Calculated properties

amorphous Y40O60, Bi_Y, ⟨…⟩ over sites
functional: HSE06
remark: this method missed its lab check; a learned potential made the glass
unrelaxed charge transition level from E_VBM, 0 → +1 in the 0 geometry: 0.29 eV
vertical trap depth below the conduction band edge for q = 0 → +1: 4.92 eV
unrelaxed charge transition level from E_VBM, -1 → 0 in the -1 geometry: 2.38 eV
vertical trap depth below the conduction band edge for q = -1 → 0: 2.81 eV

amorphous MgAl2O4, interstitial Li, mean over sites
functional: HSE06
remark: this method missed its lab check; a learned potential made the glass; only 2 of 6 sites gave a value
unrelaxed charge transition level from E_VBM, 0 → +1 in the 0 geometry: 3.34 eV
vertical trap depth below the conduction band edge for q = 0 → +1: 1.90 eV

amorphous AlN, B on Al's site, mean over sites
functional: HSE06
remark: this method missed its lab check in oxides; a learned potential made the glass; only 1 of 6 sites gave a value
unrelaxed charge transition level from E_VBM, +1 → 0 in the +1 geometry: 1.93 eV
vertical trap depth below the conduction band edge for q = +1 → 0: 1.46 eV

amorphous Si2N2O, W on Si's site, mean over sites
functional: HSE06
remark: this method missed its lab check in oxides; a learned potential made the glass; often inside a band
unrelaxed charge transition level from E_VBM, +1 → +2 in the +1 geometry: -0.43 eV
vertical trap depth below the conduction band edge for q = +1 → +2: 5.12 eV